Calculated properties

Within r2SCAN, Cu2Al6O5(BO3)4 (space group Cm, no. 8) is found to have a distance to the convex hull of 15 meV/atom, a cohesive energy per atom of 6.24 eV per atom and a volumetric mass density of 3.16 g/cm³.
Within r2SCAN, Ca2Ga3Si (space group Pmm2) is found to have an average Bader volume of Ca of 14.9 Å3, an average Bader volume of Ga of 25.2 Å3 and an average Bader volume of Si of 27.8 Å3.
Within r2SCAN, SrCaAuN (space group Cmcm, no. 63) is found to have a shear modulus G of 32.9 GPa, a Young modulus of 82.7 GPa, a Poisson's ratio σ of 0.26, a volumetric mass density of 6.49 g/cm³, a K of 56.4 GPa and a universal elastic anisotropy (A_U) of 0.18.
Ag8In3 (space group C2/m, no. 12) was studied in r2SCAN, where its mean atomic volume equals 18.5 A^3/atom.
Ti5NbC3 (space group C2/m, no. 12) was studied in r2SCAN, where its hyperbolic bandwidth equals 0.00 eV, its C* (CIE L*C*h) equals 2, its color coordinate L* equals 73, its colour coordinate a* equals -2, its CIELAB b* equals 0.0 and its minimum plasma energy over polarizations equals 2.93 eV.
TiIrSi (space group Pnma, no. 62) was studied in r2SCAN, where its E_f equals -1.07 eV per atom.
Within r2SCAN with HSE06's shift, Ge–As–Te–Se glass (22 at.% Ge, 23 at.% As, 42 at.% Te and 13 at.% Se) (remark: a learned potential made the glass) is found to have an index of refraction (n) for 1550 nm light of 3.932.
Within optPBE-vdW, CaPb2SnTe4 (space group P2/m, no. 10) (+2.4% uniaxial strain along [001]) is found to have a calculated smallest direct gap of 0.753 eV.
BaSnF6 (space group Fm-3m, no. 225) was studied in r2SCAN, where its elastic stiffness constant C11 equals 112 GPa, its elastic stiffness constant C12 equals 9.1 GPa and its elastic stiffness constant C44 equals 3.9 GPa.
Within r2SCAN, Sr3Zn3Bi (space group P6_3/m, no. 176) is found to have a real part of the dielectric function at 633 nm of -2.6 and an imaginary part of the relative permittivity at 633 nm of 17.
Within r2SCAN, Y3Mg7Ru (space group P6_3/mmc, no. 194) is found to have a vibrational free energy F_vib at T = 50 K of 29 meV/atom, a vibrational free energy F_vib at T = 100 K of 25 meV/atom, a vibrational free energy F_vib at T = 200 K of 6 meV/atom, a vibrational free energy F_vib at T = 298 K of -24 meV/atom, a vibrational free energy F_vib at T = 600 K of -161 meV/atom and a vibrational free energy F_vib at T = 1000 K of -401 meV/atom.
Sc8PtAg2 (space group C2/m) was studied in r2SCAN, where its V_zz at the Ag nucleus equals -8.89 ×10²¹ V/m² and its asymmetry parameter of the electric field gradient at Ag equals 0.34.
Ni2PtS6 (space group C2/m, no. 12) (at 600 K) was studied in r2SCAN+rVV10, where its frequency at 50% cumulative lattice thermal conductivity equals 76 cm-1 and its frequency at 90% cumulative lattice thermal conductivity equals 160 cm-1.
ZnP2O6 (space group Cc) was studied in r2SCAN, where its hole effective mass along b equals 7.6 mₑ, its hole mass m_h at 30 degrees from [101] equals 12 mₑ and its hole mass m_h at 10 degrees from [10−1] equals 35 mₑ.
Within r2SCAN, TaReOs (space group I4mm, no. 107) is found to have a net magnetization of 0.00 μB/atom.
Hg(i) in Na2HgO2 (space group I4/mmm, no. 139) (in the growth that favours it most) was studied in r2SCAN with HSE06 band edges (remark: further charges may be stable), where its midgap formation energy equals 2.74 eV.
Within r2SCAN, Ag4TeS (space group Imma, no. 74) is found to have a real part of the dielectric function at 633 nm of 5.8 and an imaginary part of the relative permittivity at 633 nm of 8.2.
Within r2SCAN, DyMn4Al8 (space group I4/mmm) (remark: 4f moments left out) is found to have a d(log moment)/d(log volume) of 1.44 and a K of 96.3 GPa.
Hole carriers in La6ZnGe2S14 (space group P3, no. 143) was studied in HSE06 + spin-orbit coupling, where its (S²σ/τ)_max at room temperature equals 3.8 ×10¹⁰ W/(m K² s) and its (S²σ/τ)_max at T = 600 K equals 9.9 ×10¹⁰ W/(m K² s).
Ba2FeInO5 (space group Imma, no. 74) was studied in r2SCAN+U, where its calculated band gap equals 2.32 eV.
Sr2HoPaBi4 (space group P2/m, no. 10) was studied in r2SCAN+rVV10, where its hole effective mass along b equals 0.35 mₑ, its hole mass m_h at 6 degrees from [101] equals 0.40 mₑ and its hole mass m_h at 4 degrees from [10−1] equals 2.4 mₑ.
Within r2SCAN shifted to the HSE06 gap, NpZr3N6 (space group R-3, no. 148) is found to have a refractive index extrapolated to infinite wavelength of 2.92, an electronic dielectric constant of 8.52, an optical constant n at 589 nm of 3.18, an optical birefringence (λ → ∞) of 0.020, a refractive-index anisotropy at 589 nm of 0.035 and an E_onset (direct absorption, α = 1/μm) of 2.66 eV.
BaPdSnS4 (space group I4/mcm, no. 140) was studied in r2SCAN, where its mean atomic volume equals 27.3 A^3/atom.
Tl2HSCl (space group P4mm, no. 99) was studied in LDA (remark: doubtful), where its n_∞ (orientational average) equals 2.665.